First-principles data

HfTaB4 in Immm, orthorhombic
functional: DFT (r2SCAN)
imaginary dielectric function ε2 (interband only) at 0.5 eV: 49
imaginary dielectric function ε2 (interband only) at 0.75 eV: 38
imaginary dielectric function ε2 (interband only) at 1 eV: 29
imaginary dielectric function ε2 (interband only) at 1.25 eV: 22
imaginary dielectric function ε2 (interband only) at 1.5 eV: 18
imaginary dielectric function ε2 (interband only) at 2 eV: 14

Sc2MgZn5 in Amm2
functional: DFT (r2SCAN)
imaginary dielectric function ε2 (interband only) at 3 eV: 12
imaginary dielectric function ε2 (interband only) at 5 eV: 9.7

Mg4ZrZn5 in P4/mmm, tetragonal
functional: DFT (r2SCAN)
imaginary dielectric function ε2 (interband only) at 0.5 eV: 122
imaginary dielectric function ε2 (interband only) at 0.75 eV: 96
imaginary dielectric function ε2 (interband only) at 1 eV: 66
imaginary dielectric function ε2 (interband only) at 1.25 eV: 45
imaginary dielectric function ε2 (interband only) at 1.5 eV: 39
imaginary dielectric function ε2 (interband only) at 2 eV: 23

La3AgGa3Ge2 in P-62m, hexagonal
functional: DFT (r2SCAN)
imaginary dielectric function ε2 (interband only) at 0.5 eV: 49
imaginary dielectric function ε2 (interband only) at 0.75 eV: 52
imaginary dielectric function ε2 (interband only) at 1 eV: 38
imaginary dielectric function ε2 (interband only) at 1.25 eV: 31
imaginary dielectric function ε2 (interband only) at 1.5 eV: 30
imaginary dielectric function ε2 (interband only) at 2 eV: 30

PdAu2Ga8 in C2/m, monoclinic
functional: DFT (r2SCAN)
imaginary dielectric function ε2 (interband only) at 0.5 eV: 121
imaginary dielectric function ε2 (interband only) at 0.75 eV: 79
imaginary dielectric function ε2 (interband only) at 1 eV: 63
imaginary dielectric function ε2 (interband only) at 1.25 eV: 45
imaginary dielectric function ε2 (interband only) at 1.5 eV: 38
imaginary dielectric function ε2 (interband only) at 2 eV: 23

Cs2PtHg in P-3m1, trigonal
functional: DFT (r2SCAN)
imaginary dielectric function ε2 (interband only) at 0.5 eV: 20
imaginary dielectric function ε2 (interband only) at 0.75 eV: 6.5
imaginary dielectric function ε2 (interband only) at 1 eV: 6.3
imaginary dielectric function ε2 (interband only) at 1.25 eV: 4.8
imaginary dielectric function ε2 (interband only) at 1.5 eV: 1.3
imaginary dielectric function ε2 (interband only) at 2 eV: 3.4

YHf in P-6m2, hexagonal
functional: DFT (r2SCAN)
imaginary dielectric function ε2 (interband only) at 3 eV: 13
imaginary dielectric function ε2 (interband only) at 5 eV: 5.1

Ti4GeC2As in P-6m2
functional: DFT (r2SCAN)
imaginary dielectric function ε2 (interband only) at 0.5 eV: 51
imaginary dielectric function ε2 (interband only) at 0.75 eV: 34
imaginary dielectric function ε2 (interband only) at 1 eV: 27
imaginary dielectric function ε2 (interband only) at 1.25 eV: 29
imaginary dielectric function ε2 (interband only) at 1.5 eV: 28
imaginary dielectric function ε2 (interband only) at 2 eV: 16